First-principles data

Task: estimate the r²SCAN+rVV10 result for C₁₃H₁₂BrCl₂NO₅ [P1̄].
Answer: Vzz(N) -6.83 ×10²¹ V/m², nitrogen electric field gradient (EFG) asymmetry parameter 0.03, N quadrupolar coupling magnitude 3.38 MHz, highest N NQR frequency 2.56 MHz, Vzz(Br) 81.6 ×10²¹ V/m² and bromine electric field gradient (EFG) asymmetry parameter 0.11

Q: What does r2SCAN meta-GGA give for PdMg₃ [Pnma]?
A: The Vzz(Pd) is 2.95 ×10²¹ V/m², the palladium electric field gradient (EFG) asymmetry parameter is 0.43, the Pd quadrupolar coupling magnitude is 47.1 MHz and the highest Pd NQR frequency is 13.7 MHz.

Task: estimate the r2SCAN meta-GGA result for ScAgS₂ [R3m].
Answer: Vzz(Ag) -3.33 ×10²¹ V/m², silver electric field gradient (EFG) asymmetry parameter 0.00, Vzz(Sc) 0.27 ×10²¹ V/m², scandium electric field gradient (EFG) asymmetry parameter 0.00, Sc quadrupolar coupling magnitude 1.44 MHz and highest Sc NQR frequency 0.309 MHz

Q: What does r²SCAN+U+rVV10 give for CH₂CoO₃ [R3̄]?
A: The Vzz(Co) is 10.7 ×10²¹ V/m², the cobalt electric field gradient (EFG) asymmetry parameter is 0.27, the Co quadrupolar coupling magnitude is 108 MHz, the highest Co NQR frequency is 23.0 MHz, the Vzz(C) is 4.09 ×10²¹ V/m² and the carbon electric field gradient (EFG) asymmetry parameter is 0.52.